At the r²SCAN+rVV10 level, amorphous Si89B11 oxynitride with 87% N (remark: a learned potential made the glass) shows a density of 2.894 g/cm³, a Young's modulus of 224.855 GPa, a mean coordination of the cations of 3.905, a mean bond length of 1.706 Å and a formation energy of -1.250 eV/atom.